First-principles data

Q: What does r2SCAN+U give for Ni$_{2}$Ca$_{2}$O$_{5}$ (space group #55)?
A: The electric field gradient V$_{zz}$ at Ca is 2.56 ×10²¹ V/m², the EFG asymmetry (Ca) is 0.01, the Ca quadrupolar coupling magnitude is 2.52 MHz, the highest ν$_{NQR}$(Ca) is 0.540 MHz, the electric field gradient V$_{zz}$ at Ni is 2.57 ×10²¹ V/m² and the EFG asymmetry (Ni) is 0.05.

Task: estimate the r2SCAN meta-GGA result for the (001) surface of Nb2P5 (space group Pnma) (ending in P over P, 2 Nb and P).
Answer: half the trace of the surface stress tensor (tensile positive) 2.1 N/m

Task: estimate the r2SCAN+rVV10 result for SnIn$_{4}$MgSe$_{8}$ (space group #160).
Answer: spectral width of the hyperbolic regime 0.00 eV and average imaginary part of the interband relative permittivity (800–2500 nm) 1.8

Q: What does r2SCAN+rVV10 give for NbTa$_{2}$Se$_{2}$S$_{4}$ (space group #8)?
A: The occupation n_5d per Ta atom is 3.8, the occupation n_4d per Nb atom is 4.0, the occupation n_4p per Se atom is 4.3, the occupied Se 4p band center relative to the Fermi level is -2.84 eV, the occupation n_3p per S atom is 4.4 and the occupied S 3p band center relative to the Fermi level is -3.34 eV.

Task: estimate the r2SCAN+rVV10 result for C16H8F2N2O2 (space group P21/c).
Answer: distance to the convex hull 291 meV atom⁻¹, cohesive energy per atom 5.54 eV per atom and crystal density 1.72 g/cm^3

Q: What does M06-SX give for AuSbS$_{2}$ (space group #62)?
A: The computed electronic band gap is 1.68 eV.

Task: estimate the PBEsol+SOC result for GaHf$_{2}$ (space group #140).
Answer: superconducting energy gap 0.14 meV, relative width of the superconducting gap distribution 53 %, London length λ$_{L}$ 59 nm, coherence length 380 nm, electronic specific heat coefficient γ including electron-phonon enhancement 9.0 mJ/(K² mol of formula units) and total DOS at the Fermi level (both spins) 0.85 per eV per atom

Q: What does r2SCAN+rVV10 give for SiO$_{2}$(101) [I-42d] on Ba$_{3}$V$_{2}$O$_{8}$(0001) [R-3m]?
A: The shortest nearest-neighbor distance across the interface is 2.74 Å.

Q: What does r2SCAN meta-GGA give for V$_{2}$Eu$_{3}$O$_{3}$S$_{4}$ (space group #173)?
A: The computed electronic band gap is 0.00 eV.

Q: What does r2SCAN+SOC give for Zn$_{5}$Fe (space group #8)?
A: The theoretical maximum energy product is 22 kJ/m³ and the total spin magnetisation (μ₀M_spin) is 0.33 T.

Q: What does DFT-LDA give for Ag$_{2}$B (space group #194)?
A: The V/N is 13.3 Å³/atom.

Q: What does r2SCAN+rVV10 give for C$_{20}$H$_{16}$N$_{2}$O (space group #2)?
A: The mean Bader atomic volume of carbon is 9.9 Å^3, the mean Bader atomic volume of hydrogen is 6.8 Å^3, the mean Bader atomic volume of oxygen is 15.0 Å^3 and the mean Bader atomic volume of nitrogen is 15.9 Å^3.

Task: estimate the the study of a defect in DD-RSH-CAM (with r2SCAN's lattice and size correction) result for an As substitutional on Se in Al$_{2}$Zn$_{2}$Se$_{5}$ (space group #36).
Answer: donor level below the CBM (DD-RSH-CAM) 2.64 eV, defect acceptor level above the VBM (DD-RSH-CAM) 0.68 eV and depth of the deepest CTL from the closest band edge (DD-RSH-CAM functional) 0.68 eV

Q: What does HSE06 hybrid DFT give for Sr3Co2RhO9 (space group C2)?
A: The computed electronic band gap is 0.86 eV.

Q: What does r2SCAN meta-GGA give for a (10-10)-oriented surface of SnRhLa (space group #189) (12.8 Å thick layer)?
A: The surface energy is 1.09 J m-2.

Q: What does r2SCAN+DMFT at 600 K with a fixed double counting, paramagnetic give for Ti$_{10}$Sc$_{8}$N$_{21}$ (space group #8) (double counting: fixed, bands: r2scan, kelvin: 600)?
A: The paramagnetic DMFT band gap is 0.0 eV, the correlation-induced mass enhancement calculated with DMFT is 1.07, the coefficient of the T-linear electronic heat capacity per formula unit in DMFT is 8.5 mJ/(mol K²), the largest long-time local moment (z component, paramagnetic DMFT) is 0.05 μB and the largest unscreened (instantaneous) local moment along one axis within DMFT is 1.35 μB.

Task: estimate the r2SCAN meta-GGA result for RhV$_{2}$Ge (space group #11).
Answer: density of states at the Fermi level 0.72 per eV per atom

Q: What does r2SCAN+U+rVV10 give for ZrMnI$_{6}$ (space group #163)?
A: The occupation n_3d per Mn atom is 5.3, the centroid of the occupied Mn 3d PDOS (E$_{VBM}$ = 0) is -3.72 eV, the occupation n_4d per Zr atom is 2.6, the occupation n_5p per I atom is 5.3 and the centroid of the occupied I 5p PDOS (E$_{VBM}$ = 0) is -1.74 eV.

Q: What does r2SCAN+rVV10 give for InCsH (space group #166)?
A: The ω$_{p}$ is 0.55 eV, the Fermi-surface rms average of v$_{F}$ is 4.31 ×10⁵ m/s, the ρ$_{0}$ × λ is 966 ×10⁻¹⁶ Ω m², the min. plasma freq. is 0.07 eV, the Drude plasma energy (maximum over directions) is 0.67 eV and the resistivity–mean free path product along the best axis is 654 ×10⁻¹⁶ Ω m².

Task: estimate the r2SCAN meta-GGA result for ZnAgHf (space group #187).
Answer: Hf 5d contribution to N(E$_{F}$) in states per eV per Hf atom 1.01, Ag 4d contribution to N(E$_{F}$) in states per eV per Ag atom 0.071 and Zn 3d contribution to N(E$_{F}$) in states per eV per Zn atom 0.014

Q: What does r2SCAN+SOC give for La3Al2VO9 (space group C2/m)?
A: The orbital magnetic moment of vanadium with spins along the b axis is -0.036 μB.

Task: estimate the r2SCAN meta-GGA result for PdNi$_{3}$Mg$_{4}$ (space group #166).
Answer: logarithmic volume derivative of the magnetic moment 2.83 and incompressibility K 97.8 GPa

Task: estimate the r2SCAN+rVV10 result for YLa$_{2}$P$_{2}$ (space group #127).
Answer: La 5d contribution to N(E$_{F}$) in states per eV per La atom 0.99, La 4f contribution to N(E$_{F}$) in states per eV per La atom 0.12, Y 4d contribution to N(E$_{F}$) in states per eV per Y atom 1.28 and P 3p contribution to N(E$_{F}$) in states per eV per P atom 0.089

Q: What does r2SCAN meta-GGA give for SrNi6Ga4 (space group P-6m2)?
A: The product of resistivity and electron mean free path along the least favourable axis is 17.2 ×10⁻¹⁶ Ω m².